We ran DFT (r2SCAN) on LaCu4Sb3 in P4/mmm and found that its unit cell volume (Z = 1) is 165.0 Å³.
We ran DFT (r2SCAN) on MgAl2O4 in Cmcm and found that its unit-cell volume (28 atoms) is 238.5 Å³.
We ran DFT (r2SCAN) on MoMn3Ni12 in P4/mmm and found that its cell volume V (Z = 1) is 180.8 Å³.
When LiNiAsO4 in No. 62 is calculated with PBE+U, the unit cell volume (Z = 4) is 307.2 Å³.
When AlCu in No. 2 is calculated with PET-OMat-S (machine-learned potential), the unit-cell volume (Z = 5) is 139.7 Å³.
When KCaNi4P4 in No. 123 is calculated with DFT (r2SCAN), the unit cell volume is 163.4 Å³, the number of atoms in the cell is 10 and the volume per atom is 16.34 Å³.
We ran DFT (r2SCAN) on Lu2BeO4 in No. 139 and found that its cell volume V (Z = 2) is 153.2 Å³ and its volume per atom is 10.94 Å³.
When CsAsO3 in R-3 is calculated with vdW-DF3-opt2, the unit-cell volume (hexagonal axes) is 561.3 Å³ and the number of atoms in the cell is 30.
When TaCo4 in No. 87 is calculated with DFT (PBEsol), the volume of the conventional unit cell is 114.8 Å³ and the number of formula units Z is 2.
When Heusler Ru2TaAl in No. 225 is calculated with DFT (r2SCAN), the volume of the conventional unit cell is 232.2 Å³ and the number of formula units Z is 4.
We ran DFT (PBE) on monoclinic HfO2 and found that its volume of the conventional unit cell (Z = 4) is 140.0 Å³.
When Nb2PdC in No. 166 is calculated with SevenNet-0 (machine-learned potential), the cell volume (hexagonal axes, Z = 3) is 177.1 Å³.
We ran PET-OMat-S+D3(BJ) (machine-learned potential) on InSe3 in No. 1 and found that its cell volume V (Z = 2) is 225.2 Å³.
We ran DFT (r2SCAN) on BiZnF5 in No. 14 and found that its unit cell volume (Z = 4) is 397.6 Å³ and its volume per atom is 14.20 Å³.
We ran DFT (r2SCAN) on Ta2ZnAl in Amm2 and found that its volume of the unit cell is 129.6 Å³ and its number of atoms in the cell is 8.
When Ag2CuSn in Pmm2 is calculated with PET-OMAD-S (machine-learned potential), the unit cell volume (Z = 2) is 134.0 Å³.